Calculated properties

* BiO8RuSc2 (Cmmm): DFT (r2SCAN) Cv (T = 50 K) 26 J/(mol K), Cv (T = 100 K) 85 J/(mol K), Cv (T = 200 K) 180 J/(mol K), Cv (T = 298 K) 229 J/(mol K), Cv (T = 600 K) 278 J/(mol K), Cv (T = 1000 K) 292 J/(mol K)